AuBa2P (space group #160) by r²SCAN+rVV10 => hole effective mass in the ab plane 6.2 m0, effective mass of holes in the c direction 4.5 m0
Mo4AlS8 (space group #160) by r²SCAN => hole effective mass in the ab plane 4.6 m0, effective mass of holes in the c direction 4.8 m0
MnIn2GaO6 (space group P1) by r²SCAN+U => hole mass along an axis tilted 27° from [1−11] 1.8 m0, hole mass along an axis tilted 10° from [011] 8.2 m0, hole mass 8° off the a-axis 8.6 m0
GaCdBO4 (space group #82) by r²SCAN => hole effective mass in the ab plane 2.8 m0, effective mass of holes in the c direction 2.6 m0
CuCs2F4 (space group #64) by r²SCAN => b-axis hole effective mass 5.5 m0, effective mass of holes in the c direction 5.5 m0
Al2SiS (space group #122) by r²SCAN => hole effective mass in the ab plane 0.73 m0, effective mass of holes in the c direction 0.66 m0
Tl2IrNaH6 (space group #164) by r²SCAN => hole effective mass in the ab plane 3.9 m0, effective mass of holes in the c direction 1.9 m0
CuCs2I8 (space group #2) by r²SCAN+rVV10 => hole mass along an axis tilted 17° from [1−11] 0.47 m0, hole mass along an axis tilted 16° from [110] 2.1 m0, hole mass along an axis tilted 13° from [1−1−1] 31 m0
FeBiSr2O6 (space group #14) by r²SCAN+U => b-axis hole effective mass 0.50 m0, a-axis hole effective mass 0.62 m0
CoTlNaCl4 (space group #11) by r²SCAN+U+rVV10 => hole effective mass at 2 degrees from the crystallographic c direction 1.3 m0, b-axis hole effective mass 5.9 m0, effective hole mass along a direction tilted 2° from the normal to the b–c plane 13 m0
AgLi3Br4 (space group #31) by r²SCAN+rVV10 => a-axis hole effective mass 1.4 m0, effective mass of holes in the c direction 7.5 m0, b-axis hole effective mass 23 m0
Cu2CaSrH6 (space group #15) by r²SCAN => effective hole mass along a direction tilted 2° from the normal to the b–c plane 0.27 m0, hole effective mass at 2 degrees from the crystallographic c direction 1.8 m0, b-axis hole effective mass 2.3 m0